Computed values

NaRb₃S₂ (space group #72) was studied in r2SCAN+SOC, where its valence-band spin splitting equals 0.00 meV, its linear-in-k valence-band spin-splitting parameter equals 0.00 eV Å, its conduction-electron spin splitting equals 0.00 meV and its CB spin-splitting coefficient α equals 0.00 eV Å.

Within r2SCAN+SOC, wurtsalt ZnZrN2 (space group P3m1) is found to have a valence-band spin splitting of 0.00 meV and a conduction-electron spin splitting of 1 meV.

Within r2SCAN+SOC, O₄SbY (space group #88) is found to have a valence-band spin splitting of 0.00 meV, a linear-in-k valence-band spin-splitting parameter of 0.00 eV Å, a conduction-electron spin splitting of 0.00 meV and a CB spin-splitting coefficient α of 0.00 eV Å.

Within r2SCAN+SOC, AsCl₂IZn₃ (space group #6) is found to have a valence-band spin splitting of 0.00 meV, a linear-in-k valence-band spin-splitting parameter of 0.06 eV Å, a conduction-electron spin splitting of 0.00 meV and a CB spin-splitting coefficient α of 0.12 eV Å.

Within r2SCAN+SOC, barium molybdate (space group #11) is found to have a valence-band spin splitting of 0.00 meV, a linear-in-k valence-band spin-splitting parameter of 0.00 eV Å, a conduction-electron spin splitting of 0.00 meV and a CB spin-splitting coefficient α of 0.00 eV Å.

thermessaite (AlF₃K₂O₄S) was studied in r2SCAN+SOC, where its valence-band spin splitting equals 0.00 meV, its linear-in-k valence-band spin-splitting parameter equals 0.00 eV Å, its conduction-electron spin splitting equals 0.00 meV and its CB spin-splitting coefficient α equals 0.00 eV Å.

B₄LaMo (space group #55) was studied in r2SCAN+SOC, where its valence-band spin splitting equals 0.00 meV, its linear-in-k valence-band spin-splitting parameter equals 0.00 eV Å, its conduction-electron spin splitting equals 0.00 meV and its CB spin-splitting coefficient α equals 0.00 eV Å.

Within r2SCAN+SOC, AgBr₈La₂Rb (space group #10) is found to have a valence-band spin splitting of 0.00 meV, a linear-in-k valence-band spin-splitting parameter of 0.00 eV Å, a conduction-electron spin splitting of 0.00 meV and a CB spin-splitting coefficient α of 0.00 eV Å.